DFT results

A neutral Na vacancy defect in NaFe3(SO4)2(OH)6 (C2, No. 5) (Na-rich) was studied in r2SCAN+U, where its change of net moment equals 1 μB.

Within r2SCAN meta-GGA, Ga7BN8 (Cm, No. 8) is found to have a percent change of axes for 1 percent of volume (a) of 0.32, a percent change of axes for 1 percent of volume (b) of 0.35 and a percent change of axes for 1 percent of volume (c) of 0.33.

Within r2SCAN meta-GGA, BaRuSbO6 (P312) (at 600 K) is found to have a frequency below which heat is carried in 100 nm grains (50%) of 75 cm-1 and a frequency below which heat is carried in 100 nm grains (90%) of 275 cm-1.

Within HSE06 hybrid DFT, CaCo2As2 (P-3m1, No. 164) is found to have a lowest optical phonon at the zone centre (negative if imaginary) of 102.5 cm⁻¹.

Within r2SCAN meta-GGA, the (10-11) surface plane of BaScPd2Ga2 (P-3m1, No. 164) (terminated by half a layer of Sc over Pd) is found to have an outer atoms move out from slab middle (Sc) of -0.32 Å.

Within r2SCAN+rVV10, RbNaThCl6 (P-31c, No. 163) is found to have an energy above hull of 51 meV/atom, a cohesive energy of 4.21 eV/atom, a density of 3.06 g/cm³ and a formation energy with spin-orbit coupling of -2.413 eV/atom.

Within r2SCAN meta-GGA, Sr2Pd6GaGe (C2/m, No. 12) is found to have a mean Bader basin volume (Sr) of 19.4 Å³, a mean Bader basin volume (Pd) of 22.6 Å³, a mean Bader basin volume (Ga) of 16.0 Å³ and a mean Bader basin volume (Ge) of 17.1 Å³.

Within r2SCAN with HSE06 band edges, substitutional F on the S site in Cu2Ga2TeS3 (C2, No. 5) (Wyckoff 4c, x = 0.25, y = 0.28, z = 0.75) is found to have a transition level above valence band (+1/-1) of 1.22 eV and a transition level below conduction band (+1/-1) of 0.55 eV.